rhombohedral C₆H₁₄Cl₆N₂Pt in R3̄m was studied in r²SCAN, where its r2SCAN band gap without spin-orbit coupling equals 2.24 eV.

Within r2SCAN+rVV10, the (100) surface of Ba3InP3 in Pnma (ending in P over Ba) is found to have a surface energy σ of 0.47 J/m².

rhombohedral ordered In₀.₈Al₀.₂As₀.₂Sb₀.₈ in R3m was studied in PET-MAD-S 1.6+D3(BJ) (machine-learned potential), where its heat of formation equals -0.22 eV per atom.

Within WC, the (100) surface of Au13Cu2 in P-1 (9.9 Å film) is found to have a density of states within about 0.2 eV of the Fermi energy of 0.309 states/eV per atom.

Within r²SCAN, tetragonal HfTa₄AlGe₂ in I4/mcm is found to have a calculated energy gap of 0.00 eV.

the HfO₂(111̄) (P2₁/c)/WSi₂(001) (I4/mmm) interface was studied in r2SCAN+rVV10 (remark: an idealized interface; this method failed its lab check), where its relaxed-ion inverse interface capacitance equals -0.2 m²/F and its excess equivalent oxide thickness Δt_eq with ions relaxed in the field equals -0.1 Å.

Rb3Mg2NpSe6 in C2/m was studied in r2SCAN+rVV10, where its maximum integrated spin magnetization within an atomic sphere equals 2.65 μB.

Within r²SCAN, triclinic K₂Cu₃Ge₅O₁₄ in P1̄ is found to have a nearest-neighbour Ge–O distance of 1.74 Å, a nearest-neighbour Cu–O distance of 1.91 Å and a nearest-neighbour K–O distance of 2.71 Å.